Computed values

| crystal | space group | theory | ⟨ε2^inter⟩ (800–2500 nm) |
|---|---|---|---|
| LaAu2Ge2 | I4/mmm | r²SCAN | 25 |